{"compound": "Pt₂FeV₃", "space_group": "No. 123", "method": "r2SCAN", "maximum magnetic moment on an individual atom [Bohr magnetons]": 1.84, "magnetization [T]": 0.00, "absolute value of the spin polarization at EF [%]": 0.00, "energy gain of the FM state over the most stable alternative spin configuration [meV per magnetic atom]": -41}
{"compound": "La2Pt4InGe3", "space_group": "P-4m2", "method": "r2SCAN", "calculated E_gap with SO coupling [eV]": 0.00}